We ran r2SCAN+U on Na2FeTcF8 (Cmmm) and found that its volume of the conventional unit cell is 326.4 Å³ and its number of atoms in the cell is 24.
When C14 HfMn2 (P63/mmc) is calculated with vdW-DF-cx, the volume of the conventional unit cell (Z = 4) is 163.0 Å³.
When triclinic Ag1 Ga3 Y4 (P-1) is calculated with DFT (r2SCAN), the volume of the conventional unit cell is 1157 Å³ and the number of formula units Z is 6.
We ran DFT (PBE) on TiMoN2 (Pmm2) and found that its volume of the conventional unit cell is 39.56 Å³ and its number of formula units Z is 1.
We ran DFT (r2SCAN) on tetragonal Br4 Rb2 Te1 (I4/mmm) and found that its volume of the conventional unit cell is 554.9 Å³, its number of atoms in the cell is 14 and its volume per atom is 39.63 Å³.
We ran DFT (PBEsol) on rhombohedral Cd2 O6 Sn1 Ti1 (R3) and found that its volume of the conventional unit cell (hexagonal axes) is 373.1 Å³ and its number of atoms in the cell is 30.
When orthorhombic Cu1 S3 Sr1 Ti1 (Cmcm) is calculated with DFT (r2SCAN), the volume of the conventional unit cell is 460.3 Å³ and the number of atoms in the cell is 24.
We ran PBE+U on tetragonal Li2 Mn1 Nb2 O7 (I4/mmm) and found that its volume of the conventional unit cell (24 atoms) is 289.2 Å³.
We ran r2SCAN+D3(BJ) on In2Ga2SSe3 (Pm) and found that its volume of the conventional unit cell is 209.5 Å³ and its number of formula units Z is 1.
We ran MACE-MPA-0+D3(BJ) (machine-learned potential) on monoclinic Pt1 S6 Sn2 (C2/m) and found that its volume of the conventional unit cell (18 atoms) is 378.8 Å³ and its volume per atom is 21.05 Å³.
When Mo2S3Se (Pmn21) is calculated with PET-MAD-S 1.6+D3(BJ) (machine-learned potential), the volume of the conventional unit cell is 222.0 Å³, the number of formula units Z is 2 and the volume per atom is 18.50 Å³.
We ran WC on face-centered cubic W and found that its volume of the conventional unit cell is 64.42 Å³, its number of atoms in the cell is 4 and its volume per atom is 16.10 Å³.
We ran r2SCANh on monoclinic B2 Ba2 Cd1 O6 (C2/m) and found that its volume of the conventional unit cell (Z = 2) is 298.5 Å³.
When trigonal LiNbO3 is calculated with DFT (PBE), the volume of the conventional unit cell (hexagonal axes, 30 atoms) is 326.1 Å³.
We ran MS0 on cubic Ca2 Ge1 O6 Si1 (Fm-3m) and found that its volume of the conventional unit cell is 391.7 Å³, its number of formula units Z is 4 and its volume per atom is 9.792 Å³.
We ran DFT (PBEsol) on tetragonal As1 Ta1 (I41md) and found that its volume of the conventional unit cell is 136.7 Å³ and its number of formula units Z is 4.